Calculated properties

crystal & space group & system & method & result \\
\hline
rhombohedral B$_{4}$C & - & (0001) facet, top layer a half layer of C, then 3 B & r2SCAN & surface relaxation Δz of the outer C atoms (relative to the slab center, outward positive) -0.33 Å \\
Ba$_{3}$Al$_{3}$P$_{5}$ & R$\bar{3}$c & (10$\bar{1}$1) facet, top layer Al, then Al and P & r²SCAN+rVV10 & surface relaxation Δz of the outer Al atoms (relative to the slab center, outward positive) -0.73 Å \\